Calculated properties

Task: estimate the PET-OMat, on slabs that it relaxed and DFT didn't result for In2Ir2La (P4/nmm, no. 129) (face: (0 0 1)).
Answer: mean surface energy of the equilibrium shape, from slabs that a learned potential alone relaxed 0.76 J/m², share of the equilibrium shape on its main form of face, from slabs that a learned potential alone relaxed 26 %, flatness of the equilibrium shape, from slabs that a learned potential alone relaxed 1, elongation of the equilibrium shape, from slabs that a learned potential alone relaxed 1.18, sphericity of the equilibrium shape, from slabs that a learned potential alone relaxed 0.97 and share of the equilibrium shape on {001}, from slabs that a learned potential alone relaxed 2 %